First-principles data

| Compound | Space group | System | Functional | Electronic specific heat coefficient Cel/T [mJ/(mol K²)] |
|---|---|---|---|---|
| AuPt₄ | - | (101)-oriented film, roughly 10 Å in thickness, a {531} face of the cubic parent, outermost platinum substituted with palladium | PBEsol+DMFT | 16.900 |
| VPt3 | Pm-3m | -1% uniaxial strain along [111] | PBEsol+DMFT | 42.44 |
| ordered Zr₃.₅Ti₀.₅CN | Imm2 | - | PBEsol+DMFT | 10.728 |
| ZnNi₃ | Pm3̄m | in the Ni₃Al lattice | PBEsol+DMFT | 34.988 |
| NiPtSi2 | Pmn21 | - | PBEsol+DMFT | 2.688 |
| LaCoBN | P4/nmm | (100) surface, 16.6 Å film | PBEsol+DMFT | 2.884 |
| TiS | P6̄m2 | - | PBEsol+DMFT | 0.850 |
| NiPtCo₄ | P6/mmm | (112̄0) face, 6.0 Å thin film | PBEsol+DMFT | 248.64 |
| NiCoIr₂ | - | (100)-oriented film, thickness ~7 Å, Pt replacing the outermost Co atoms | PBEsol+DMFT | 16.692 |
| CuCo₄Sc₅ | P4/mmm | - | PBEsol+DMFT | 13.19 |
| Ni3PdAg | C2/c | - | PBEsol+DMFT | 132.50 |
| Al₂NiTa | P4/mmm | - | PBEsol+DMFT | 4.784 |
| Ir₃Cr | Pm3̄m | - | PBEsol+DMFT | 16.136 |
| CoAgCu3 | R3m | -1% biaxial strain in the (0001) plane | PBEsol+DMFT | 40.500 |
| In₂NiCo | P4/mmm | - | PBEsol+DMFT | 14.956 |
| Co₂RhIr₂ | Cmcm | - | PBEsol+DMFT | 35.420 |